{"compound": "NbRh2Sn", "space_group": "I4/mmm", "method": "r2SCAN", "per-atom electron population of the occupied Rh(4d) states": 8.4, "occupied Rh 4d band center relative to the Fermi level [eV]": -3.17, "per-atom electron population of the occupied Nb(4d) states": 4.1, "occupied Nb 4d band center relative to the Fermi level [eV]": -3.23, "per-atom electron population of the occupied Sn(5s) states": 1.2, "occupied Sn 5s band center relative to the Fermi level [eV]": -9.11}
{"compound": "Ca2Rh4PdSb3", "space_group": "P-4m2", "method": "r2SCAN", "per-atom electron population of the occupied Rh(4d) states": 8.6, "occupied Rh 4d band center relative to the Fermi level [eV]": -2.56, "per-atom electron population of the occupied Pd(4d) states": 9.4, "occupied Pd 4d band center relative to the Fermi level [eV]": -2.85, "per-atom electron population of the occupied Sb(5s) states": 1.6, "occupied Sb 5s band center relative to the Fermi level [eV]": -10.33}
{"compound": "Pt6Zn5Si", "space_group": "Immm", "method": "r2SCAN", "per-atom electron population of the occupied Pt(5d) states": 9.2, "occupied Pt 5d band center relative to the Fermi level [eV]": -3.99, "per-atom electron population of the occupied Zn(3d) states": 10, "occupied Zn 3d band center relative to the Fermi level [eV]": -7.79, "per-atom electron population of the occupied Si(3p) states": 3.0, "occupied Si 3p band center relative to the Fermi level [eV]": -5.71}
{"compound": "As2GaK2Li", "space_group": "Cmce", "method": "r2SCAN", "per-atom electron population of the occupied K(3p) states": 6.0, "K 3p-band center vs. VBM (occupied states) [eV]": -14.66, "per-atom electron population of the occupied Ga(4s) states": 1.1, "Ga 4s-band center vs. VBM (occupied states) [eV]": -6.48, "per-atom electron population of the occupied Ga(4p) states": 2.0, "per-atom electron population of the occupied As(4s) states": 1.6}
{"compound": "ordered LaCo2Ga0.5Al0.5", "space_group": "P-3m1", "method": "r2SCAN", "per-atom electron population of the occupied Ga(4s) states": 1.2, "occupied Ga 4s band center relative to the Fermi level [eV]": -7.24, "per-atom electron population of the occupied Ga(4p) states": 2.6, "occupied Ga 4p band center relative to the Fermi level [eV]": -2.82, "per-atom electron population of the occupied Al(3p) states": 2.5, "occupied Al 3p band center relative to the Fermi level [eV]": -2.66}
{"compound": "B4CoO7", "space_group": "Cmcm", "method": "r²SCAN+U", "per-atom electron population of the occupied Co(3d) states": 7.2, "Co 3d-band center vs. VBM (occupied states) [eV]": -2.29, "per-atom electron population of the occupied B(2p) states": 1.1, "B 2p-band center vs. VBM (occupied states) [eV]": -6.55, "per-atom electron population of the occupied O(2p) states": 4.9, "O 2p-band center vs. VBM (occupied states) [eV]": -4.30}
{"compound": "K5AgBi2", "space_group": "R-3m", "method": "r²SCAN+rVV10", "per-atom electron population of the occupied K(3p) states": 6.0, "K 3p-band center vs. VBM (occupied states) [eV]": -14.97, "per-atom electron population of the occupied Ag(4d) states": 9.9, "Ag 4d-band center vs. VBM (occupied states) [eV]": -4.09, "per-atom electron population of the occupied Bi(6s) states": 1.8, "Bi 6s-band center vs. VBM (occupied states) [eV]": -9.56}
{"compound": "Cl10RbRe3", "space_group": "C2/m", "method": "r²SCAN+rVV10", "per-atom electron population of the occupied Rb(4p) states": 6.0, "Rb 4p-band center vs. VBM (occupied states) [eV]": -9.51, "per-atom electron population of the occupied Re(5d) states": 5.2, "Re 5d-band center vs. VBM (occupied states) [eV]": -3.48, "per-atom electron population of the occupied Cl(3p) states": 5.3, "Cl 3p-band center vs. VBM (occupied states) [eV]": -3.20}
{"compound": "Li2CdNpF8", "space_group": "I-4", "method": "r²SCAN+U", "per-atom electron population of the occupied F(2p) states": 5.6, "F 2p-band center vs. VBM (occupied states) [eV]": -3.30}
{"compound": "O7PbTi3", "space_group": "P2_1/m", "method": "r2SCAN", "per-atom electron population of the occupied Pb(6s) states": 1.8, "Pb 6s-band center vs. VBM (occupied states) [eV]": -5.27, "per-atom electron population of the occupied Pb(6p) states": 0.9, "Pb 6p-band center vs. VBM (occupied states) [eV]": -3.31, "per-atom electron population of the occupied Ti(3d) states": 1.9, "Ti 3d-band center vs. VBM (occupied states) [eV]": -3.81}
{"compound": "CaGa4In", "space_group": "P6/mmm", "method": "r2SCAN", "per-atom electron population of the occupied Ga(4p) states": 2.2, "occupied Ga 4p band center relative to the Fermi level [eV]": -3.44}
{"compound": "Cu2Pd5Te", "space_group": "I4/mmm", "method": "r2SCAN", "per-atom electron population of the occupied Pd(4d) states": 9.4, "occupied Pd 4d band center relative to the Fermi level [eV]": -2.72, "per-atom electron population of the occupied Cu(3d) states": 9.8, "occupied Cu 3d band center relative to the Fermi level [eV]": -2.09, "per-atom electron population of the occupied Te(5s) states": 1.7, "occupied Te 5s band center relative to the Fermi level [eV]": -12.89}
{"compound": "La6P4Sn", "space_group": "Cmcm", "method": "r²SCAN+rVV10", "per-atom electron population of the occupied La(5d) states": 2.0, "per-atom electron population of the occupied La(4f) states": 0.1, "occupied La 4f band center relative to the Fermi level [eV]": -1.89, "per-atom electron population of the occupied Sn(5s) states": 1.4, "occupied Sn 5s band center relative to the Fermi level [eV]": -6.75, "per-atom electron population of the occupied Sn(5p) states": 3.1}
{"compound": "Yb5Pb3", "space_group": "P63/mcm", "method": "r2SCAN", "per-atom electron population of the occupied Pb(6p) states": 3.0, "occupied Pb 6p band center relative to the Fermi level [eV]": -1.59}
{"compound": "AsAtPb2", "space_group": "R-3m", "method": "r²SCAN+rVV10", "per-atom electron population of the occupied Pb(6s) states": 1.9, "occupied Pb 6s band center relative to the Fermi level [eV]": -8.20, "per-atom electron population of the occupied Pb(6p) states": 1.8, "per-atom electron population of the occupied As(4s) states": 1.6, "occupied As 4s band center relative to the Fermi level [eV]": -10.68, "per-atom electron population of the occupied As(4p) states": 3.7}
{"compound": "HfPtRhZn", "space_group": "F-43m", "method": "r2SCAN", "per-atom electron population of the occupied Hf(5d) states": 3.0, "occupied Hf 5d band center relative to the Fermi level [eV]": -3.61, "per-atom electron population of the occupied Rh(4d) states": 8.5, "occupied Rh 4d band center relative to the Fermi level [eV]": -2.83, "per-atom electron population of the occupied Pt(5d) states": 9.0, "occupied Pt 5d band center relative to the Fermi level [eV]": -4.28}
{"compound": "MgTi2CoIr2Ga2", "space_group": "P-4m2", "method": "r2SCAN", "per-atom electron population of the occupied Ti(3d) states": 3.0, "occupied Ti 3d band center relative to the Fermi level [eV]": -2.24, "per-atom electron population of the occupied Co(3d) states": 7.8, "occupied Co 3d band center relative to the Fermi level [eV]": -2.28, "per-atom electron population of the occupied Ir(5d) states": 8.1, "occupied Ir 5d band center relative to the Fermi level [eV]": -3.20}
{"compound": "BaIn2La2Se7", "space_group": "Pbam", "method": "r²SCAN+rVV10", "per-atom electron population of the occupied Ba(5p) states": 6.0, "Ba 5p-band center vs. VBM (occupied states) [eV]": -12.90, "per-atom electron population of the occupied La(5d) states": 1.7, "per-atom electron population of the occupied La(4f) states": 0.2, "La 4f-band center vs. VBM (occupied states) [eV]": -1.45, "per-atom electron population of the occupied In(5s) states": 1.0}
{"compound": "K4O4Re", "space_group": "C2/m", "method": "r2SCAN", "per-atom electron population of the occupied K(3p) states": 5.9, "K 3p-band center vs. VBM (occupied states) [eV]": -15.13, "per-atom electron population of the occupied Re(5d) states": 4.6, "Re 5d-band center vs. VBM (occupied states) [eV]": -4.42, "per-atom electron population of the occupied O(2p) states": 5.0, "O 2p-band center vs. VBM (occupied states) [eV]": -4.34}
{"compound": "As2LaRhRu", "space_group": "I-4m2", "method": "r2SCAN", "per-atom electron population of the occupied La(5d) states": 2.1, "occupied La 5d band center relative to the Fermi level [eV]": -2.85, "per-atom electron population of the occupied La(4f) states": 0.2, "occupied La 4f band center relative to the Fermi level [eV]": -1.84, "per-atom electron population of the occupied Ru(4d) states": 7.3, "occupied Ru 4d band center relative to the Fermi level [eV]": -2.79}
{"compound": "ordered YNi2Sn0.5Ge1.5", "space_group": "P-4m2", "method": "r2SCAN", "per-atom electron population of the occupied Y(4d) states": 2.1, "occupied Y 4d band center relative to the Fermi level [eV]": -2.72, "per-atom electron population of the occupied Ni(3d) states": 8.9, "occupied Ni 3d band center relative to the Fermi level [eV]": -2.07, "per-atom electron population of the occupied Sn(5s) states": 1.3, "occupied Sn 5s band center relative to the Fermi level [eV]": -8.33}
{"compound": "Sr2Pt3Ge5", "space_group": "Ibam", "method": "r2SCAN", "per-atom electron population of the occupied Pt(5d) states": 9.0, "occupied Pt 5d band center relative to the Fermi level [eV]": -3.84, "per-atom electron population of the occupied Ge(4s) states": 1.5, "occupied Ge 4s band center relative to the Fermi level [eV]": -8.73, "per-atom electron population of the occupied Ge(4p) states": 2.9, "occupied Ge 4p band center relative to the Fermi level [eV]": -3.53}
{"compound": "Ho3Cu3Sb4", "space_group": "I-43d", "method": "r2SCAN", "per-atom electron population of the occupied Sb(5p) states": 3.8, "Sb 5p-band center vs. VBM (occupied states) [eV]": -2.94}
{"compound": "Ga6Mn2Ti3", "space_group": "Pmmn", "method": "r2SCAN", "per-atom electron population of the occupied Ti(3d) states": 3.0, "occupied Ti 3d band center relative to the Fermi level [eV]": -1.64, "per-atom electron population of the occupied Mn(3d) states": 5.7, "occupied Mn 3d band center relative to the Fermi level [eV]": -2.63, "per-atom electron population of the occupied Ga(4s) states": 1.1, "occupied Ga 4s band center relative to the Fermi level [eV]": -6.73}
{"compound": "Ba3W2O9", "space_group": "R-3c", "method": "r2SCAN", "per-atom electron population of the occupied Ba(5p) states": 5.9, "Ba 5p-band center vs. VBM (occupied states) [eV]": -10.60, "per-atom electron population of the occupied W(5d) states": 3.1, "W 5d-band center vs. VBM (occupied states) [eV]": -4.04, "per-atom electron population of the occupied O(2p) states": 5.0, "O 2p-band center vs. VBM (occupied states) [eV]": -2.14}
{"compound": "Hg3STe2", "space_group": "Cmc2_1", "method": "r²SCAN+rVV10", "per-atom electron population of the occupied S(3p) states": 5.0, "occupied S 3p band center relative to the Fermi level [eV]": -3.15}
{"compound": "Cs2HO3", "space_group": "Fmmm", "method": "r2SCAN", "per-atom electron population of the occupied Cs(5p) states": 5.9, "Cs 5p-band center vs. VBM (occupied states) [eV]": -8.24, "per-atom electron population of the occupied O(2p) states": 4.6, "O 2p-band center vs. VBM (occupied states) [eV]": -3.48, "per-atom electron population of the occupied H(1s) states": 0.3, "H 1s-band center vs. VBM (occupied states) [eV]": -5.02}
{"compound": "Sc2Zr3Sn4", "space_group": "P21/c", "method": "r2SCAN", "per-atom electron population of the occupied Sc(3d) states": 1.8, "occupied Sc 3d band center relative to the Fermi level [eV]": -1.45, "per-atom electron population of the occupied Zr(4d) states": 3.2, "occupied Zr 4d band center relative to the Fermi level [eV]": -1.67, "per-atom electron population of the occupied Sn(5s) states": 1.4, "occupied Sn 5s band center relative to the Fermi level [eV]": -7.73}
{"compound": "CaPPd", "space_group": "Pmc2_1", "method": "r2SCAN", "per-atom electron population of the occupied Pd(4d) states": 9.3, "occupied Pd 4d band center relative to the Fermi level [eV]": -3.77, "per-atom electron population of the occupied P(3p) states": 4.3, "occupied P 3p band center relative to the Fermi level [eV]": -3.26}
{"compound": "Na2ZnGe", "space_group": "Cmcm", "method": "r2SCAN", "per-atom electron population of the occupied Zn(3d) states": 10, "occupied Zn 3d band center relative to the Fermi level [eV]": -7.50, "per-atom electron population of the occupied Ge(4s) states": 1.7, "occupied Ge 4s band center relative to the Fermi level [eV]": -7.94, "per-atom electron population of the occupied Ge(4p) states": 4.0, "occupied Ge 4p band center relative to the Fermi level [eV]": -1.73}
{"compound": "Cu2MnSSnTe3", "space_group": "Cm", "method": "r²SCAN+rVV10", "per-atom electron population of the occupied Sn(5p) states": 2.2, "per-atom electron population of the occupied Te(5s) states": 1.8, "Te 5s-band center vs. VBM (occupied states) [eV]": -11.67, "per-atom electron population of the occupied Te(5p) states": 4.6, "Te 5p-band center vs. VBM (occupied states) [eV]": -3.15, "per-atom electron population of the occupied S(3p) states": 4.8}
{"compound": "Ba2F2O2Zn", "space_group": "I4/mmm", "method": "r2SCAN", "per-atom electron population of the occupied F(2p) states": 5.7, "F 2p-band center vs. VBM (occupied states) [eV]": -5.64}